* cubic BN(110) deposited on hexagonal WN(0001): r²SCAN+rVV10 (remark: an idealized interface; this method failed its lab check) inverse interface capacitance with relaxed ions -1.0 m²/F, added equivalent oxide thickness with relaxed ions -0.3 Å
* trigonal GeO2(10-10) deposited on cubic Pt(111): r²SCAN+rVV10 (remark: an idealized interface; this method failed its lab check) inverse interface capacitance with relaxed ions -1.1 m²/F, added equivalent oxide thickness with relaxed ions -0.4 Å